Simulation summary

crystal & space group & case & method & remark & result \\
\hline
trigonal Hf2C & P-3m1 & - & DFT-LDA & - & average DOS within approximately ±0.2 eV of the Fermi level 0.682 states/eV per atom; mean Fermi velocity ⟨v_F⟩ 3.212 10⁵ m/s \\
BaInGa2Ge & Imm2 & - & WC & - & average DOS within approximately ±0.2 eV of the Fermi level 0.329 states/eV per atom \\
cubic InAlO3 & Pm-3m & - & r2SCAN meta-GGA & - & average DOS within approximately ±0.2 eV of the Fermi level 0.225 states/eV per atom \\
trigonal TaMoSe2Te2 & P3m1 & - & r2SCAN meta-GGA & - & average DOS within approximately ±0.2 eV of the Fermi level 0.469 states/eV per atom \\
tetragonal Hf2RhZn(110) surface & P4/mmm & 7.0 Å thin film & HSE06 hybrid DFT & - & average DOS within approximately ±0.2 eV of the Fermi level 0.380 states/eV per atom \\
Pd6Cu & C2/m & - & SG4 & - & average DOS within approximately ±0.2 eV of the Fermi level 1.623 states/eV per atom \\
hexagonal Nb3MoN4 & P-6m2 & biaxially strained by +0.5% in the (0001) plane & rev-vdW-DF2 & - & average DOS within approximately ±0.2 eV of the Fermi level 0.293 states/eV per atom; energy relative to the unstrained structure 1.124 meV atom⁻¹; half-trace of the in-plane stress tensor (compression negative) 3.403 GPa \\
trigonal ordered Nb0.5Ta0.5S1.5Se0.5 & P3m1 & - & HSE06 hybrid DFT & - & average DOS within approximately ±0.2 eV of the Fermi level 0.483 states/eV per atom \\
tetragonal V2CrTi & P4/mmm & - & DFT-LDA & - & average DOS within approximately ±0.2 eV of the Fermi level 1.595 states/eV per atom; mean Fermi velocity ⟨v_F⟩ 3.613 10⁵ m/s \\
tetragonal WAg2Cu & P4/mmm & - & GGA-PBEsol & doubtful & average DOS within approximately ±0.2 eV of the Fermi level 0.585 states/eV per atom; mean Fermi velocity ⟨v_F⟩ 4.439 10⁵ m/s; orientationally averaged unscreened plasma frequency 5.976 eV; free-carrier plasma energy in the ab plane 6.644 eV \\
trigonal TiMo2 & P-3m1 & - & r2SCAN meta-GGA & - & average DOS within approximately ±0.2 eV of the Fermi level 1.001 states/eV per atom; mean Fermi velocity ⟨v_F⟩ 4.068 10⁵ m/s \\
cubic Ba2IrO6 & Fm-3m & - & GGA-PBEsol & - & average DOS within approximately ±0.2 eV of the Fermi level 0.584 states/eV per atom \\